Calculated properties

GaYO2 (R-3m) by PET-MAD, harmonic, at constant volume, on a structure that the potential relaxed and DFT didn't -> harmonic vibrational heat capacity at T = 298 K using a machine-learning force field (MLFF) 82.4 J/(mol K)
Ir2CrTi3 (Cmmm) by DFT-r2SCAN -> E above hull 0.0 meV atom⁻¹, cohesive energy per atom 6.03 eV atom⁻¹, DOS(EF) 0.25 per eV per atom, γ_bare 3.54 mJ/(mol K²), theoretical density 11.19 g/cm³, spin-orbit-corrected formation energy per atom -0.729 eV atom⁻¹
amorphous Hf68Si32 oxide by r2SCAN+rVV10 (remark: a learned potential made the glass) -> vibrational entropy at room temperature 2.23 k_B per atom, zero-point energy 79.1 meV atom⁻¹
AlIr2TiCa (I-4m2) by DFT-r2SCAN -> E above hull 25 meV atom⁻¹, cohesive energy per atom 5.76 eV atom⁻¹, DOS(EF) 0.53 per eV per atom, γ_bare 6.25 mJ/(mol K²), theoretical density 8.91 g/cm³, spin-orbit-corrected formation energy per atom -0.824 eV atom⁻¹
Sn3La5Br (P63/mcm) by DFT-r2SCAN -> E above hull 0.0 meV atom⁻¹, cohesive energy per atom 4.56 eV atom⁻¹, DOS(EF) 0.41 per eV per atom, γ_bare 8.82 mJ/(mol K²), theoretical density 6.53 g/cm³, spin-orbit-corrected formation energy per atom -1.147 eV atom⁻¹
FeNb4Ge (P4/mcc) by DFT-r2SCAN -> E above hull 91 meV atom⁻¹, cohesive energy per atom 5.89 eV atom⁻¹, DOS(EF) 0.80 per eV per atom, γ_bare 11.34 mJ/(mol K²), theoretical density 8.37 g/cm³
VZr2N2 (C2/m), (110) facet, film 8.2 angstroms in thickness by PBEsol+DMFT -> electronic heat capacity coefficient 9.615 mJ/(mol K²)
CdBa2Br6 (P21/c) by r2SCAN+rVV10 -> Cv(50 K) 130.5 J/(mol K), Cv(100 K) 190.8 J/(mol K), Cv(200 K) 215.1 J/(mol K), Cv(298 K) 220.5 J/(mol K), Cv(600 K) 223.2 J/(mol K), Cv(1000 K) 224.1 J/(mol K)
Al4AuNiSr2 (Amm2) by PBEsol+DMFT -> electronic heat capacity coefficient 9.496 mJ/(mol K²)
Sn4PdRhBa2 (Amm2), pressurized to 6 GPa by PBEsol+DMFT -> electronic heat capacity coefficient 8.104 mJ/(mol K²)
Al4Nb2Zr (I4/mmm) by PBEsol+DMFT -> electronic heat capacity coefficient 3.045 mJ/(mol K²)
La5SbTe5 (C2/m) by r2SCAN+rVV10 -> E above hull 29 meV atom⁻¹, cohesive energy per atom 5.11 eV atom⁻¹, DOS(EF) 0.37 per eV per atom, γ_bare 9.7 mJ/(mol K²), theoretical density 5.98 g/cm³, spin-orbit-corrected formation energy per atom -1.788 eV atom⁻¹